Computed values

Calculations on KYZnTe₃ (space group Cmcm) with r2SCAN+rVV10 yield a principal component of the electric field gradient at the zinc site of -2.60 ×10²¹ V/m², an asymmetry parameter of the electric field gradient at Zn of 0.68, a Zn quadrupolar coupling magnitude of 7.66 MHz and a maximum zinc nuclear quadrupole resonance (NQR) frequency of 2.14 MHz. With r2SCAN, we obtain for BaPdIn₂Sn (space group I4mm) a principal component of the electric field gradient at the barium site of 6.02 ×10²¹ V/m², an asymmetry parameter of the electric field gradient at Ba of 0.00, a Ba quadrupolar coupling magnitude of 34.3 MHz, a maximum barium nuclear quadrupole resonance (NQR) frequency of 17.2 MHz, a principal component of the electric field gradient at the indium site of 10.7 ×10²¹ V/m² and an asymmetry parameter of the electric field gradient at In of 0.07. Calculations on Ba12SrAg6 (space group Im-3) with r2SCAN yield a principal component of the electric field gradient at the barium site of -3.04 ×10²¹ V/m², an asymmetry parameter of the electric field gradient at Ba of 0.47, a Ba quadrupolar coupling magnitude of 17.3 MHz, a maximum barium nuclear quadrupole resonance (NQR) frequency of 8.99 MHz, a principal component of the electric field gradient at the strontium site of 0.00 ×10²¹ V/m² and a principal component of the electric field gradient at the silver site of 7.86 ×10²¹ V/m². Calculations on CsRb3Cd2Pb2 (space group Pm) with r2SCAN yield a principal component of the electric field gradient at the cesium site of -4.15 ×10²¹ V/m², an asymmetry parameter of the electric field gradient at Cs of 0.20, a Cs quadrupolar coupling magnitude of 0.344 MHz, a maximum cesium nuclear quadrupole resonance (NQR) frequency of 0.073 MHz, a principal component of the electric field gradient at the cadmium site of -22.5 ×10²¹ V/m² and an asymmetry parameter of the electric field gradient at Cd of 0.27. With r2SCAN, we obtain for Y₄Mg₃Ru₂ (space group P2/m) a principal component of the electric field gradient at the ruthenium site of -6.90 ×10²¹ V/m², an asymmetry parameter of the electric field gradient at Ru of 0.58, a Ru quadrupolar coupling magnitude of 76.8 MHz and a maximum ruthenium nuclear quadrupole resonance (NQR) frequency of 21.8 MHz. With r2SCAN+U, we obtain for Ba₂GaUO₆ (space group Fm-3m) a principal component of the electric field gradient at the barium site of 0.00 ×10²¹ V/m², a principal component of the electric field gradient at the gallium site of 0.008 ×10²¹ V/m², an asymmetry parameter of the electric field gradient at Ga of 0.00, a Ga quadrupolar coupling magnitude of 0.032 MHz, a maximum gallium nuclear quadrupole resonance (NQR) frequency of 0.016 MHz and a principal component of the electric field gradient at the oxygen site of 3.41 ×10²¹ V/m². Calculations on YRh₂Pt (space group R-3m) with r2SCAN yield a principal component of the electric field gradient at the rhodium site of -4.01 ×10²¹ V/m² and an asymmetry parameter of the electric field gradient at Rh of 0.63. With r2SCAN, we obtain for ZrNi₂ (space group Fd-3m) a principal component of the electric field gradient at the zirconium site of 0.00 ×10²¹ V/m², a principal component of the electric field gradient at the nickel site of -2.06 ×10²¹ V/m², an asymmetry parameter of the electric field gradient at Ni of 0.00, a Ni quadrupolar coupling magnitude of 8.07 MHz and a maximum nickel nuclear quadrupole resonance (NQR) frequency of 4.03 MHz. With r2SCAN+rVV10, we obtain for Na₂PbNp₃S₈ (space group R3m) a principal component of the electric field gradient at the lead site of 9.55 ×10²¹ V/m² and an asymmetry parameter of the electric field gradient at Pb of 0.03. With r2SCAN, we obtain for Ir₄Ga₃Al (space group P4/mmm) a principal component of the electric field gradient at the aluminum site of 0.22 ×10²¹ V/m², an asymmetry parameter of the electric field gradient at Al of 0.00, an Al quadrupolar coupling magnitude of 0.770 MHz and a maximum aluminum nuclear quadrupole resonance (NQR) frequency of 0.231 MHz. Calculations on Ba₃Rh₂In (space group P2₁/c) with r2SCAN yield a principal component of the electric field gradient at the indium site of 18.8 ×10²¹ V/m², an asymmetry parameter of the electric field gradient at In of 0.23, an In quadrupolar coupling magnitude of 351 MHz and a maximum indium nuclear quadrupole resonance (NQR) frequency of 58.3 MHz. With r2SCAN, we obtain for SrRh2SnAs (space group P4/nmm) a principal component of the electric field gradient at the arsenic site of -5.07 ×10²¹ V/m², an asymmetry parameter of the electric field gradient at As of 0.00, an As quadrupolar coupling magnitude of 38.1 MHz and a maximum arsenic nuclear quadrupole resonance (NQR) frequency of 19.1 MHz. With r2SCAN+rVV10, we obtain for 1T-TiSeS a principal component of the electric field gradient at the sulfur site of -0.17 ×10²¹ V/m², an asymmetry parameter of the electric field gradient at S of 0.00, a S quadrupolar coupling magnitude of 0.278 MHz and a maximum sulfur nuclear quadrupole resonance (NQR) frequency of 0.139 MHz. Calculations on BaMg₂Sb₂ (space group Pnma) with r2SCAN+rVV10 yield a principal component of the electric field gradient at the barium site of -5.19 ×10²¹ V/m², an asymmetry parameter of the electric field gradient at Ba of 0.92, a Ba quadrupolar coupling magnitude of 29.6 MHz and a maximum barium nuclear quadrupole resonance (NQR) frequency of 16.8 MHz. Calculations on YAu (space group Cmcm) with r2SCAN yield a principal component of the electric field gradient at the yttrium site of 1.20 ×10²¹ V/m² and an asymmetry parameter of the electric field gradient at Y of 0.72. Calculations on Sc₂Hf₅Zr₄ (space group C2/m) with r2SCAN yield a principal component of the electric field gradient at the scandium site of 0.61 ×10²¹ V/m², an asymmetry parameter of the electric field gradient at Sc of 0.52, a Sc quadrupolar coupling magnitude of 3.23 MHz and a maximum scandium nuclear quadrupole resonance (NQR) frequency of 0.672 MHz.